DFT results

Within r2SCAN+U, from the elastic constants, MnO6SbV in Pbcn is found to have a longitudinal sound speed of a polycrystal of 6.76 km/s, a shear sound speed of a polycrystal of 3.65 km/s and a Debye temperature from the elastic constants of 541 K.